Simulation summary

When tetragonal Y₄Cu₃Bi₈ [P4̄m2] is calculated with r2SCAN+rVV10, the E_hull is 68 meV atom⁻¹, the E_coh per atom is 3.88 eV per atom, the total DOS at the Fermi energy is 0.31 per eV per atom, the band-structure Sommerfeld coefficient γ_band is 10.8 mJ/(mol K²), the crystal density is 9.60 g/cc and the ΔEf with SOC is -0.524 eV per atom.
When tetragonal Y₂Pt₄ZnSi₃ [P4̄m2] is calculated with r2SCAN, the E_hull is 0.0 meV atom⁻¹, the E_coh per atom is 5.76 eV per atom, the total DOS at the Fermi energy is 0.44 per eV per atom, the band-structure Sommerfeld coefficient γ_band is 10.4 mJ/(mol K²), the crystal density is 10.6 g/cc and the ΔEf with SOC is -1.104 eV per atom.